DFT results

Ti5Ge3/AlGaN2(0001) Schottky contact
functional: DFT-r2SCAN
areal energy density of the interface: 0.07 J m⁻²

Au on InAlAs2(110)
functional: DFT-r2SCAN
areal energy density of the interface: 0.436 J m⁻²

Mo2N on β-Ga2O3(100)
functional: DFT-r2SCAN
areal energy density of the interface: 0.29 J m⁻²

Os/InP(001) Schottky contact
functional: DFT-r2SCAN
areal energy density of the interface: 1.37 J m⁻²

YAg on GaN(10-10)
functional: DFT-r2SCAN
areal energy density of the interface: -0.77 J m⁻²

LaOs2 on Si(001)
functional: DFT-r2SCAN
areal energy density of the interface: -0.44 J m⁻²

Ti3Pd5/SiGe(001) Schottky contact
functional: DFT-r2SCAN
areal energy density of the interface: 0.09 J m⁻²

Ga/AlP(110) Schottky contact
functional: DFT-r2SCAN
areal energy density of the interface: 0.75 J m⁻²

GdB6/Ga2AsP(110) Schottky contact
functional: DFT-r2SCAN
areal energy density of the interface: 1.17 J m⁻²

Hf2Ni/GaP(001) Schottky contact
functional: DFT-r2SCAN
areal energy density of the interface: -0.39 J m⁻²

Pd on InP(001)
functional: DFT-r2SCAN
areal energy density of the interface: -1.77 J m⁻²

Ti3Pd5/CdZnTe2(110) Schottky contact
functional: DFT-r2SCAN
areal energy density of the interface: 0.43 J m⁻²

NiSi2/4H-SiC(000-1) Schottky contact
functional: DFT-r2SCAN
areal energy density of the interface: 1.59 J m⁻²

WRh3/BP(001) Schottky contact
functional: DFT-r2SCAN
areal energy density of the interface: 1.33 J m⁻²

Er3Si5/Si(110) Schottky contact
functional: DFT-r2SCAN
areal energy density of the interface: 0.60 J m⁻²

Mo3Si/Si(110) Schottky contact, with segregated Sb
functional: DFT-r2SCAN
areal energy density of the interface: 1.33 J m⁻²

TaRu/6H-SiC(0001) Schottky contact
functional: DFT-r2SCAN
areal energy density of the interface: 1.27 J m⁻²

Ir2P/Ge(111) Schottky contact
functional: DFT-r2SCAN
areal energy density of the interface: 0.77 J m⁻²

TaSi2/AlP(110) Schottky contact
functional: DFT-r2SCAN
areal energy density of the interface: 1.75 J m⁻²

CoSi2/Ge(111) Schottky contact
functional: DFT-r2SCAN
areal energy density of the interface: 0.68 J m⁻²

ZrZn/Ge(110) Schottky contact
functional: DFT-r2SCAN
areal energy density of the interface: -0.57 J m⁻²

PdSi on InP(110)
functional: DFT-r2SCAN
areal energy density of the interface: 0.752 J m⁻²

ScNiSi on Si(111)
functional: DFT-r2SCAN
areal energy density of the interface: 0.64 J m⁻²

RhO2 on α-Ga2O3(11-20)
functional: DFT-r2SCAN
areal energy density of the interface: 0.53 J m⁻²